Calculated properties

Zn2AlTe4 [P-42m, #111] | r²SCAN+rVV10 | E_above_hull 102 meV per atom | E_coh 2.85 eV/atom | N(EF) 0.73 per eV per atom | unrenormalised electronic heat capacity coefficient 12.04 mJ/(mol K²) | density 5.34 g/cm³ | formation energy per atom including spin-orbit coupling -0.406 eV/atom